Formula & Space group & Case & Method & Remark & Result \\
\hline
cubic V₇Ge & Pm-3 & - & r2SCAN & - & reflectance at 450 nm 55 %; reflectance at 550 nm 62 %; reflectance at 633 nm 63 %; reflectance at 650 nm 63 % \\
Ca2NiPt3Ge4 & P-4m2 & - & r2SCAN & - & real part of the dielectric function at 633 nm -9.9; imaginary part of the relative permittivity at 633 nm 13 \\
monoclinic BiS₂ & C2/c & - & r2SCAN & - & lowest zone-center optical phonon frequency (negative if imaginary) -74.18 cm-1 \\
NiAs-type BaO(10-12) surface & P6₃/mmc & Ba-terminated, with 2 O beneath & r2SCAN & - & surface energy 0.65 J m-2 \\
monoclinic Cs₆TlSb₃ & P2₁/m & - & r2SCAN+rVV10 & - & energy above the convex hull 0.0 meV atom⁻¹; cohesion energy 2.13 eV atom⁻¹; theoretical density 4.99 g cm⁻³; formation enthalpy with spin-orbit coupling -0.594 eV atom⁻¹ \\
orthorhombic Rb₂PtSe₂ & Immm & - & SOGGA & - & lowest zone-center optical phonon frequency (negative if imaginary) 53.14 cm-1 \\
NaVF4 & P21/c & - & r2SCAN+U & - & elastic shear modulus 16.3 GPa; modulus of elasticity 44.0 GPa; Poisson ratio 0.35; theoretical density 3.24 g cm⁻³; bulk modulus −V(∂P/∂V) 45.1 GPa; universal anisotropy 5.3 \\
tetragonal BaNb₂As₂ & I4/mmm & - & r2SCAN & - & dNN(Nb–As) 2.66 Å; dNN(Ba–As) 3.42 Å \\
KNbO3/KTa0.75Nb0.25O3 on K0.5Ag0.5NbO3(001) & - & - & a dielectric-dependent hybrid + spin-orbit coupling & - & barrier height for holes going from KNbO₃ to KTa₀.₇₅Nb₀.₂₅O₃ 0.150 eV; calculated band gap of KNbO₃ 2.931 eV; calculated band gap of KTa₀.₇₅Nb₀.₂₅O₃ 3.488 eV \\
tetragonal C₄H₁₆Cl₂N₈NiS₄ & I4 & - & HSE06 & - & calculated E_gap 3.68 eV \\
tetragonal YRh₂Si₂ & I4/mmm & - & r2SCAN & - & bulk resistivity at room temperature 18.8 μΩ cm \\
tetragonal Nb₂Ni₉Ga & P4/mmm & - & r2SCAN & - & average volume per atom 11.7 A^3/atom \\
C2/c CaGa4O7(110) on R-3m NaLuS2(10-14) & - & - & r2SCAN+rVV10 & - & work of separation per unit area 1.44 J m-2; shortest interatomic distance across the interface 2.05 Å; interface dipole 0.251 eV \\
MgV3O8 & C2/c & - & r2SCAN+U and HSE06 & - & static dielectric constant ε0 10.7 \\
orthorhombic La₂Ge₉ & Pmmn & - & r2SCAN & - & free-carrier plasma frequency 3.48 eV; root-mean-square Fermi velocity 6.04 ×10⁵ m/s; ρ0λ product 25.9 ×10⁻¹⁶ Ω m²; smallest principal plasma frequency 1.67 eV; maximum plasma energy ħω_p 4.50 eV; figure of merit ρλ along the optimal transport axis 15.9 ×10⁻¹⁶ Ω m² \\
hexagonal Sr₂PdGa₃(11-21) surface & P6/mmm & - & r2SCAN & - & surface energy 0.78 J m-2 \\
trigonal Co₂AgCuAl₆ & P3m1 & under 3 GPa pressure & r2SCAN & - & DOS near EF (about ±0.2 eV) 0.338 states/eV per atom \\
orthorhombic SrHfO₃(010)/cubic CoAl₂O₄(100) heterointerface & - & - & r2SCAN+rVV10 with HSE06 band edges & - & barrier height for holes going from SrHfO₃ to CoAl₂O₄ -0.928 eV; barrier height for electrons going from CoAl₂O₄ to SrHfO₃ -0.274 eV \\
Mg6PbO8 & Fm-3m & - & PBEsol & - & Hill-averaged shear modulus GH 85.74 GPa; VRH Young's modulus 209.9 GPa; stiffness matrix element C11 208.1 GPa; stiffness matrix element C12 86.34 GPa; stiffness matrix element C44 107.8 GPa \\
orthorhombic YMg₂Zn & Cmcm & - & r2SCAN & - & volume-normalised absorption cross-section of a small spherical particle in water over 400–700 nm 25 μm²/μm³; volume-normalised absorption cross-section of a small spherical particle in water over 700–1350 nm 3.4 μm²/μm³ \\
orthorhombic BaRh₂Sn & Pmmn & 119Sn Mössbauer spectroscopy & r2SCAN & - & Sn isomer shift relative to CaSnO₃ or SnO₂ 1.66 mm/s; Mössbauer quadrupole splitting of tin -0.85 mm/s; Sn-site Vzz 9.79 ×10²¹ V/m²; η of the EFG at Sn 0.54 \\
Zn2Sn2Sb3As & C2 & (100) surface & r2SCAN & on (100), next to Sb and Sn & H₂ dissociation barrier starting from the gas-phase molecule at the r2SCAN level 0.89 eV; E_ads(dissociated H₂, adjacent fragments, r2SCAN) 0.62 eV; r²SCAN transition state energy for dissociative chemisorption of H₂ 0.89 eV \\
TiRhAs & F-43m & - & r2SCAN & - & K/G 2.79; speed of longitudinal sound waves 5.81 km s⁻¹; vt 2.86 km s⁻¹; Debye sound velocity vD 3.21 km s⁻¹; Debye temperature 374 K; lower limit of lattice thermal conductivity 0.98 W/mK \\
hexagonal LaNiCd & P-62m & - & r2SCAN & - & ΔEf -0.33 eV atom⁻¹ \\